Simulation summary

Within DFT-r2SCAN, a random alloy of MnIr0.75Pd0.25 (P4/mmm) is found to have an average sphere-integrated spin moment magnitude per Mn atom of 3.64 μ_B.

Within r²SCAN+U, a random alloy of Bi2Fe1.5Al2.5O9 (Pbam) is found to have an average sphere-integrated spin moment magnitude per Fe atom of 3.86 μ_B and an average sphere-integrated spin moment magnitude per O atom of 0.05 μ_B.